- Fe2NiB in Pnma: r²SCAN total spin moment 5.2 μB/formula unit
- CuGeAsTe in R3m: r2SCAN+rVV10 net magnetic moment per formula unit 0.00 μB
- YbRh3Ge2 in Imma: r²SCAN magnetic moment 0.00 μB per formula unit
- Al2Hf3N5 in P3m1: r²SCAN (remark: the magnetic order is undecided) total spin moment per formula unit 0.01 μB
- AgInSi2Sb4 in I-42m: r2SCAN+rVV10 net moment 0.00 μB per formula unit
- Ca7SiN6 in Pbcn: r²SCAN total spin moment 0.00 μB/formula unit
- Mn3P2O10 in P21/c: PBE+U (remark: another spin order may be lower) total spin moment 10.99 μB/formula unit
- Cu2MgSiSe2S2 in C2: HSE06 total spin moment per formula unit 0.00 μB
- BaAl2Te4 in P4/nbm: r²SCAN net moment 0.00 μB per formula unit
- Zr2AlGe in Amm2: r²SCAN total magnetic moment 0.00 μB/formula unit
- MnNi3N in Pmmm: r2SCAN+rVV10 magnetic moment per formula unit 0.00 μB
- SrCu3O4 in Cmmm: PBEsol total spin moment per formula unit 0.38 μB
- Cs2ScF5 in P4/mmm: r²SCAN total spin moment per formula unit 0.00 μB
- Fe2GeSi in P21: PBE (remark: other calculations of this phase find no net moment) magnetic moment 2.00 μB/formula unit
- Sr2NiPt4Sn3 in P-4m2: r²SCAN net magnetic moment 0.00 μB/formula unit
- ScCrNbO6 in P-31c: r2SCAN+U net magnetic moment 2.00 μB per formula unit
- MnPt6Zn in P4/mmm: r²SCAN magnetic moment 4.30 μB per formula unit
- CsFeO2 in Pna21: r2SCAN+U+rVV10 net magnetic moment 0.00 μB per formula unit
- MgMn4S4Te in I-4m2: TASK (remark: another spin order may be lower) magnetic moment 20.00 μB/formula unit
- Au4Sn5 in I4/m: PBEsol net magnetic moment 0.00 μB/formula unit
- KCrVO5 in Pmn21: r²SCAN (remark: another spin order may be lower) net moment 2.0 μB per formula unit
- YMgInTe3 in R3m: PBE total spin moment 0.00 μB per formula unit
- CaNi9Zn2 in P4/mbm: r²SCAN magnetic moment 5.07 μB/formula unit
- In2Se2S in I41md: HSEsol net magnetic moment per formula unit 0.00 μB